When K2Au2ThTe4 (space group C2/m) is calculated with r²SCAN+rVV10, the electron occupation of the 3p subshell per potassium atom is 6.0, the band center ε_3p − E_VBM of occupied K states is -14.55 eV, the electron occupation of the 5d subshell per gold atom is 9.7, the band center ε_5d − E_VBM of occupied Au states is -4.17 eV, the electron occupation of the 6d subshell per thorium atom is 2.5 and the electron occupation of the 5f subshell per thorium atom is 0.6.
When Rb2LiTaTe4 (space group Fddd) is calculated with r²SCAN+rVV10, the electron occupation of the 5p subshell per tellurium atom is 4.7 and the band center ε_5p − E_VBM of occupied Te states is -1.83 eV.
We ran r²SCAN+rVV10 on C7H4CuN4O3 (space group P-1) and found that its electron occupation of the 2p subshell per nitrogen atom is 3.7, its band center ε_2p − E_VBM of occupied N states is -4.41 eV, its electron occupation of the 1s subshell per hydrogen atom is 0.4 and its band center ε_1s − E_VBM of occupied H states is -8.46 eV.
We ran r²SCAN+rVV10 on TlLuS2 (space group P63/mmc, #194) and found that its electron occupation of the 3p subshell per sulfur atom is 4.7 and its band center ε_3p − E_VBM of occupied S states is -2.73 eV.
We ran r²SCAN+rVV10 on TaTeCl9 (space group P-1) and found that its electron occupation of the 5d subshell per tantalum atom is 3.3, its electron occupation of the 5s subshell per tellurium atom is 1.9, its band center ε_5s − E_VBM of occupied Te states is -10.81 eV, its electron occupation of the 5p subshell per tellurium atom is 2.6, its electron occupation of the 3p subshell per chlorine atom is 5.3 and its band center ε_3p − E_VBM of occupied Cl states is -1.80 eV.
We ran r²SCAN+rVV10 on K3La2BiS6 (space group C2/m) and found that its electron occupation of the 3p subshell per potassium atom is 6.0, its band center ε_3p − E_VBM of occupied K states is -12.59 eV, its electron occupation of the 5d subshell per lanthanum atom is 1.7, its electron occupation of the 4f subshell per lanthanum atom is 0.2, its band center ε_4f − E_VBM of occupied La states is -0.71 eV and its electron occupation of the 6s subshell per bismuth atom is 2.0.
We ran DFT-r2SCAN on YAg3Se3 (space group R-3, #148) and found that its electron occupation of the 4d subshell per silver atom is 9.8, its band center ε_4d − E_VBM of occupied Ag states is -3.64 eV, its electron occupation of the 4d subshell per yttrium atom is 1.8, its electron occupation of the 4p subshell per selenium atom is 4.8 and its band center ε_4p − E_VBM of occupied Se states is -2.64 eV.
When Ag4BiF10 (space group I4/m) is calculated with DFT-r2SCAN, the electron occupation of the 2p subshell per fluorine atom is 5.6 and the E_F-referenced center of mass of the occupied F 2p partial DOS is -3.40 eV.
When Pt2Ga5 (space group C2/c) is calculated with DFT-r2SCAN, the electron occupation of the 5d subshell per platinum atom is 8.9, the E_F-referenced center of mass of the occupied Pt 5d partial DOS is -4.23 eV, the electron occupation of the 4s subshell per gallium atom is 1.1, the E_F-referenced center of mass of the occupied Ga 4s partial DOS is -6.57 eV, the electron occupation of the 4p subshell per gallium atom is 2.0 and the E_F-referenced center of mass of the occupied Ga 4p partial DOS is -4.13 eV.
We ran DFT-r2SCAN on Hf8Pd3In (space group P4/mmm) and found that its electron occupation of the 5d subshell per hafnium atom is 3.0, its E_F-referenced center of mass of the occupied Hf 5d partial DOS is -1.90 eV, its electron occupation of the 4d subshell per palladium atom is 9.2, its E_F-referenced center of mass of the occupied Pd 4d partial DOS is -3.93 eV, its electron occupation of the 5s subshell per indium atom is 1.1 and its E_F-referenced center of mass of the occupied In 5s partial DOS is -6.39 eV.
We ran DFT-r2SCAN on ScHf3Ni12 (space group P4/mmm, #123) and found that its electron occupation of the 3d subshell per scandium atom is 2.1, its E_F-referenced center of mass of the occupied Sc 3d partial DOS is -2.46 eV, its electron occupation of the 5d subshell per hafnium atom is 3.3, its E_F-referenced center of mass of the occupied Hf 5d partial DOS is -3.20 eV, its electron occupation of the 3d subshell per nickel atom is 8.9 and its E_F-referenced center of mass of the occupied Ni 3d partial DOS is -1.91 eV.
We ran DFT-r2SCAN on La2RuIn8 (space group P4/mmm, #123) and found that its electron occupation of the 5d subshell per lanthanum atom is 2.5, its E_F-referenced center of mass of the occupied La 5d partial DOS is -2.13 eV, its electron occupation of the 4f subshell per lanthanum atom is 0.1, its E_F-referenced center of mass of the occupied La 4f partial DOS is -1.24 eV, its electron occupation of the 4d subshell per ruthenium atom is 7.6 and its E_F-referenced center of mass of the occupied Ru 4d partial DOS is -1.68 eV.